First-principles data

| Compound | Space group | Method | r2SCAN ratio of the top to the bottom of the first phonon gap (1 if gapless) | Zero-point vibrational energy (ZPVE) from the r2SCAN meta-GGA [meV atom⁻¹] | Lattice vibrational entropy (r2SCAN, T = 298 K) [J/(mol K)] |
|---|---|---|---|---|---|
| Y6O6(CN2)2Te | P-3m1 | r2SCAN, harmonic | 1.12 | 75.1 | 386 |